Calculated properties

formula  symmetry  theory  result
trigonal barium lanthanum telluride BaLa2Te3  P-3m1  PBEsol+SOC  plasma energy 3.0 eV; root mean square Fermi speed 0.48 ×10⁶ m/s; states of both spins at Fermi level 0.51 per eV per atom; electron phonon coupling lambda 0.28; transport electron phonon coupling 0.32; phonon energy below which half of the transport coupling lies 10 meV
rhombohedral magnesium nickel phosphide Mg2Ni3P  R-3m  r²SCAN  plasma energy 5.0 eV; root mean square Fermi speed 0.49 ×10⁶ m/s; states of both spins at Fermi level 0.52 per eV per atom; electron phonon coupling lambda 0.34; transport electron phonon coupling 0.39; phonon energy below which half of the transport coupling lies 23 meV
hexagonal Ti2GeN  P63/mmc  r²SCAN  plasma energy 5.2 eV; root mean square Fermi speed 0.52 ×10⁶ m/s; coupling weighted logarithmic mean phonon energy 28 meV; coupling weighted root mean square phonon energy 37 meV; lambda times mean square phonon energy 630 meV²; phonon energy below which half of lambda lies 29 meV
tetragonal intermetallic TaRh3Al2  P4/mmm  PBEsol+SOC  plasma energy (a) 5.3 eV; plasma energy (c) 5.2 eV
Nb2CS MAX phase  P63/mmc  r²SCAN  plasma energy 4.9 eV; root mean square Fermi speed 0.53 ×10⁶ m/s; coupling weighted logarithmic mean phonon energy 20 meV; coupling weighted root mean square phonon energy 28 meV; lambda times mean square phonon energy 710 meV²; phonon energy below which half of lambda lies 17 meV
Zr5Ni4Al  P4/m  r²SCAN  plasma energy (a) 2.3 eV; plasma energy (c) 3.4 eV
tetragonal tantalum chromium boride Ta2CrB2  P4/mbm  PBEsol+SOC  plasma energy 2.4 eV; root mean square Fermi speed 0.31 ×10⁶ m/s; states of both spins at Fermi level 0.26 per eV per atom; electron phonon coupling lambda 0.15; transport electron phonon coupling 0.17; phonon energy below which half of the transport coupling lies 32 meV
orthorhombic titanium germanide TiGe  Cmcm  r²SCAN  plasma energy 2.8 eV; root mean square Fermi speed 0.33 ×10⁶ m/s; states of both spins at Fermi level 0.46 per eV per atom; electron phonon coupling lambda 0.31; transport electron phonon coupling 0.30; phonon energy below which half of the transport coupling lies 22 meV
orthorhombic titanium selenide Ti3Se  Cmcm  r²SCAN  plasma energy 2.3 eV; root mean square Fermi speed 0.22 ×10⁶ m/s; coupling weighted logarithmic mean phonon energy 21 meV; coupling weighted root mean square phonon energy 24 meV; lambda times mean square phonon energy 270 meV²; phonon energy below which half of lambda lies 22 meV
orthorhombic lithium samarium germanide Li2Sm2Ge3  Cmcm  r²SCAN  plasma energy 2.1 eV; root mean square Fermi speed 0.42 ×10⁶ m/s; states of both spins at Fermi level 0.19 per eV per atom; electron phonon coupling lambda 0.26; transport electron phonon coupling 0.26; phonon energy below which half of the transport coupling lies 15 meV
orthorhombic intermetallic CaNiIn4  Cmcm  r²SCAN  plasma energy (a) 6.0 eV; plasma energy (b) 4.2 eV; plasma energy (c) 5.0 eV
hexagonal intermetallic Y3Ir2In3  P-62m  PBEsol+SOC  plasma energy 3.4 eV; root mean square Fermi speed 0.39 ×10⁶ m/s; coupling weighted logarithmic mean phonon energy 9.4 meV; coupling weighted root mean square phonon energy 12 meV; lambda times mean square phonon energy 81 meV²; phonon energy below which half of lambda lies 9.7 meV
hexagonal intermetallic HoAuIn  P-62m  r²SCAN  plasma energy 3.5 eV; root mean square Fermi speed 0.58 ×10⁶ m/s; states of both spins at Fermi level 0.31 per eV per atom; electron phonon coupling lambda 0.31; transport electron phonon coupling 0.42; phonon energy below which half of the transport coupling lies 7.3 meV
tetragonal intermetallic La2IrPt3Al4  P-4m2  PBEsol+SOC  plasma energy 3.5 eV; root mean square Fermi speed 0.38 ×10⁶ m/s; states of both spins at Fermi level 0.60 per eV per atom; electron phonon coupling lambda 0.54; transport electron phonon coupling 0.55; phonon energy below which half of the transport coupling lies 11 meV
Fe3Pt5  Cmmm  GGA-PBEsol  plasma energy (carriers by spin, each) 2.1 eV; states at Fermi level (carriers by spin, each) 0.34 per eV per atom; electron phonon coupling lambda (carriers by spin, each) 0.27; transport electron phonon coupling (carriers by spin, each) 0.28
tetragonal intermetallic Mg3Pd4Zn  I4/mmm  r²SCAN  plasma energy (a) 5.9 eV; plasma energy (c) 8.2 eV
hexagonal palladium tin arsenide Pd6Sn2As  P-62m  PBEsol+SOC  plasma energy 3.9 eV; root mean square Fermi speed 0.71 ×10⁶ m/s; states of both spins at Fermi level 0.19 per eV per atom; electron phonon coupling lambda 0.24; transport electron phonon coupling 0.24; phonon energy below which half of the transport coupling lies 8.0 meV
hexagonal hafnium rhodium antimonide Hf6RhSb2  P-62m  PBEsol+SOC  plasma energy (a) 1.8 eV; plasma energy (c) 5.2 eV
orthorhombic intermetallic LaSn2  Cmmm  r²SCAN  plasma energy 4.2 eV; root mean square Fermi speed 0.64 ×10⁶ m/s; states of both spins at Fermi level 0.48 per eV per atom; electron phonon coupling lambda 0.53; transport electron phonon coupling 0.56; phonon energy below which half of the transport coupling lies 8.5 meV
rhombohedral titanium aluminum nitride Ti2AlN  R3m  r²SCAN  plasma energy 3.9 eV; root mean square Fermi speed 0.42 ×10⁶ m/s; coupling weighted logarithmic mean phonon energy 36 meV; coupling weighted root mean square phonon energy 42 meV; lambda times mean square phonon energy 490 meV²; phonon energy below which half of lambda lies 34 meV
tetragonal lanthanum rhodium germanide LaRh2Ge2  I4/mmm  r²SCAN  plasma energy 4.0 eV; root mean square Fermi speed 0.52 ×10⁶ m/s; coupling weighted logarithmic mean phonon energy 15 meV; coupling weighted root mean square phonon energy 18 meV; lambda times mean square phonon energy 94 meV²; phonon energy below which half of lambda lies 14 meV
tetragonal intermetallic Sc2RuAg  P4/mmm  r²SCAN  plasma energy 5.1 eV; root mean square Fermi speed 0.60 ×10⁶ m/s; states of both spins at Fermi level 0.49 per eV per atom; electron phonon coupling lambda 0.25; transport electron phonon coupling 0.26; phonon energy below which half of the transport coupling lies 11 meV
orthorhombic intermetallic BaAuAl2  Cmcm  r²SCAN  plasma energy (a) 4.6 eV; plasma energy (b) 3.1 eV; plasma energy (c) 4.3 eV
NdCoSi2  Cmcm  r²SCAN  plasma energy 4.4 eV; root mean square Fermi speed 0.53 ×10⁶ m/s; coupling weighted logarithmic mean phonon energy 16 meV; coupling weighted root mean square phonon energy 21 meV; lambda times mean square phonon energy 270 meV²; phonon energy below which half of lambda lies 14 meV